Calculated properties

At the RPBE+D3 level, zinc-blende gallium(III) phosphide in F-43m, cubic shows a unit cell volume of 168.4 Å³ and a number of formula units Z of 4. At the PBE level, Mn2Hf3O8 in C2/m, monoclinic shows a unit cell volume of 358.3 Å³ and a number of formula units Z of 2.